Crystal, Symmetry, Case, Method, Result
triclinic LaMgN3, P-1, -, r2SCAN meta-GGA, EFG Vzz (La) 9.93 ×10²¹ V/m²; electric field gradient asymmetry η at the lanthanum nucleus 0.73; absolute value of eQV_zz/h at the lanthanum nucleus 49.5 MHz; La NQR frequency ν_NQR (highest line) 9.99 MHz; EFG Vzz (Mg) 0.92 ×10²¹ V/m²; electric field gradient asymmetry η at the magnesium nucleus 0.37
tetragonal RhTaO4, I41md, -, GW (G0W0@r2SCAN), calculated E_gap 2.26 eV
Nb6Ni7 mu phase, -, -, r2SCAN meta-GGA, electron occupation of the 4d subshell per niobium atom 4.3; mean energy of the filled niobium 4d states measured from the Fermi level -2.41 eV; electron occupation of the 3d subshell per nickel atom 8.7; mean energy of the filled nickel 3d states measured from the Fermi level -2.44 eV
tetragonal Sr3SbSe4, I4/mmm, -, r2SCAN+rVV10, λ at the reflectance dip 540 nm; dip reflectance 10 %
rhombohedral Na3Y3PaSe8, R-3m, -, HSE06 hybrid DFT, calculated minimum direct band gap 1.94 eV
Nb3Au(111)/V2O5(001) interface, -, -, r2SCAN+rVV10, smallest cross-interface atomic separation 2.03 Å; interface dipole -3.32 eV
monoclinic RbKOsO2F4, Cm, at a pressure of 12 GPa, HSE06 hybrid DFT, calculated E_gap 3.17 eV
orthorhombic In10RhS10, Pbam, -, r2SCAN+rVV10, EFG Vzz (Rh) -4.07 ×10²¹ V/m²; electric field gradient asymmetry η at the rhodium nucleus 0.41